Calculated properties

Cd1 Hg1 Te2 (space group Cm, No. 8)
functional: r²SCAN+rVV10
C11: 68.4 GPa
C12: 28.1 GPa
C13: 32.4 GPa
C22: 65.3 GPa
C23: 35.7 GPa
C33: 60.4 GPa

Mg3FeSi2O8 (space group Pmc21)
functional: r²SCAN+U
C11: 249 GPa
C12: 79.0 GPa
C13: 82.6 GPa
C22: 313 GPa
C23: 77.8 GPa
C33: 192 GPa

AgCu2PS4 (space group Pmn21)
functional: DFT (r2SCAN)
C44: 23.6 GPa
C55: 28.5 GPa
C66: 23.2 GPa

Rh2 Ta1 V1 (space group P4/mmm, No. 123)
functional: DFT (r2SCAN)
C11: 297 GPa
C12: 192 GPa
C13: 186 GPa
C33: 399 GPa
C44: 125 GPa
C66: 165 GPa

C9H13ClNO2P (space group P-1)
functional: r²SCAN+rVV10
C45: 0.8 GPa
C46: 0.2 GPa
C56: -1.3 GPa

TeO2 (tellurium dioxide) (space group P-1, No. 2)
functional: DFT (r2SCAN)
C24: -7.3 GPa
C25: 7.5 GPa
C26: 4.7 GPa
C34: 3.4 GPa
C35: 15.0 GPa
C36: 8.1 GPa

LaMnCoP2 (space group I-4m2)
functional: DFT (r2SCAN)
C11: 179 GPa
C12: 42.6 GPa
C13: 65.4 GPa
C33: 111 GPa
C44: 51.1 GPa
C66: 64.3 GPa

Ba2 Bi1 O11 V3 (space group P21/c, No. 14)
functional: DFT (r2SCAN)
C46: 5.1 GPa

Ag3 Ge2 Sc3 Si1 (space group P-62m, No. 189)
functional: DFT (r2SCAN)
C11: 188 GPa
C12: 60.5 GPa
C13: 68.3 GPa
C33: 174 GPa
C44: 70.6 GPa

Ir1 La1 Ni4 (space group Cmmm, No. 65)
functional: DFT (r2SCAN)
C11: 218 GPa
C12: 134 GPa
C13: 94.6 GPa
C22: 259 GPa
C23: 120 GPa
C33: 280 GPa

Cu2InTe3 (space group Cc)
functional: r²SCAN+rVV10
C11: 85.2 GPa
C12: 43.8 GPa
C13: 40.4 GPa
C22: 83.4 GPa
C23: 40.6 GPa
C33: 86.3 GPa

Ag2 Hg1 Se3 Si1 Te1 (space group Cm, No. 8)
functional: r²SCAN+rVV10
C11: 76.3 GPa
C12: 27.9 GPa
C13: 41.3 GPa
C22: 46.8 GPa
C23: 28.2 GPa
C33: 49.7 GPa